Cs₂K₂CdSb₂ in R3̄m by r2SCAN+rVV10 → calculated minimum direct band gap with spin-orbit coupling 0.97 eV
RuCoAl in Cmcm by PBEsol+DMFT → largest screened d-shell local moment in the paramagnetic phase 1.139 μB, largest instantaneous d-shell magnetic moment 1.720 μB, m*/m_band 2.580
Mn₅Fe₅C₄ in P1 by r2SCAN meta-GGA → Mn 3d projected DOS at the Fermi level (states/eV per Mn atom) 0.51, Fe 3d projected DOS at the Fermi level (states/eV per Fe atom) 0.45, C 2p projected DOS at the Fermi level (states/eV per C atom) 0.16
TiSiO₄ in F4̄3m by r2SCAN meta-GGA (remark: signs depend on the cell's orientation) → SHG coefficient d14 4.72 pm/V
PbAcPuO6 in P-31c by r2SCAN+U → d_NN(Pu–O) 2.01 Å, d_NN(Ac–O) 2.52 Å, d_NN(Pb–O) 2.57 Å
Rb₂SnAs₂ in Ibam by r2SCAN+rVV10 → mass density 4.07 g/cc, decomposition energy ΔE_d (compound minus competing phases) -7 meV atom⁻¹, energy of cohesion 2.80 eV atom⁻¹
SrZn2O3 in Pmn21 by r2SCANh → formation energy per atom -2.03 eV atom⁻¹
I4/mcm Ta₂Si(211)/F4̄3m ZnTe(100) by r2SCAN+rVV10 → minimum atom–atom distance between film and substrate 2.53 Å, interface dipole -1.39 eV
C3H7O8Yb in P-1 by r2SCAN+rVV10 → hull distance 82 meV atom⁻¹, energy of cohesion 4.74 eV atom⁻¹, mass density 3.15 g/cc, energy of formation including the spin-orbit interaction -1.352 eV atom⁻¹
NaBiHf2O6 in Imm2 by HISS+SOC → calculated energy band gap 4.51 eV
Cs₂Hg(NO₃)₂ in C2/m by r2SCAN meta-GGA → CBM effective mass 1.80 mₑ
C₂H₉N₄NaO₃S in P1̄ by r2SCAN+rVV10 (remark: without LO-TO splitting) → highest Γ-point phonon frequency 3632 cm^-1
Rb₂TeBr₄I₂(101) in I4/m, thickness t = 6.4 Å by DFT (PBEsol) → surface electron affinity χ 3.97 eV
BaZnGa₃ in I4̄m2 by r2SCAN meta-GGA → abs. cross section per particle volume (small sphere in water, 400–700 nm) 12 μm²/μm³, abs. cross section per particle volume (small sphere in water, 700–1350 nm) 6.8 μm²/μm³
Ca₂Pd₃O₈ in R3̄m, temperature: 600 K by r2SCAN meta-GGA → ω at 50% κ_ph accumulation (100 nm grains) 101 cm^-1, ω at 90% κ_ph accumulation (100 nm grains) 277 cm^-1
K₄B₁₀O₁₅(OH)₄ in C2/c, vacant O site, Wyckoff position 8f (0.02, 0.21, 0.63), at the chemical potential limit most favorable to the defect by r2SCAN with HSE06 band edges (remark: further charges may be stable) → defect formation energy at the valence band maximum (q = +2) -3.58 eV, defect formation energy at the valence band maximum (q = +1) 1.06 eV, defect formation energy at the valence band maximum (q = 0) 4.07 eV